Calculations on Ag4MgSc [C2/m] with r2SCAN yield a plasma frequency of 5.24 eV, a rms Fermi velocity of 6.49 ×10⁵ m/s, a resistivity times mean free path of 12.2 ×10⁻¹⁶ Ω m², a lowest plasma frequency of 5.00 eV, a highest plasma frequency of 5.67 eV and a resistivity times mean free path along best axis of 10.8 ×10⁻¹⁶ Ω m².
With r2SCAN, we obtain for GaPt2Sc [I4/mmm] a resistivity times mean free path, ρλ (in the basal plane) of 56.68 10⁻¹⁶ Ω m² and a resistivity times mean free path, ρλ (along c) of 33.13 10⁻¹⁶ Ω m².
With r2SCAN+U, we obtain for UCaGe2O7 [C2] an energy above hull of 45 meV/atom and a density of 5.52 g/cm³.
Calculations on Sn2Cd2Sb3As [C2] with GW (G0W0@HSE06) yield a calculated least direct gap of 0.12 eV, a quasiparticle weight at valence top of 0.75 and a quasiparticle weight at conduction bottom of 0.76.
With PBEsol, we obtain for CsScGeBr6 [P312] (+3% shear strain between [11-20] and [0001]) an energy relative to the unstrained cell of 0.514 meV/atom and a shear stress of 0.139 GPa.
With r2SCAN, we obtain for ZrInTlBr6 [R3] (remark: doubtful: it includes the strain energy of another functional's geometry) an energy of mixing from Tl2ZrBr6 and In2ZrBr6 in the R-3 structure of -0.010 meV/atom.
With r2SCAN, we obtain for RhNiFe4 [P4/mmm] a bulk modulus of 192 GPa.
With r2SCAN, we obtain for GaPdSr [P2_1/c] a permittivity at 633 nm (ε1) of -8.0 and a permittivity at 633 nm (ε2) of 14.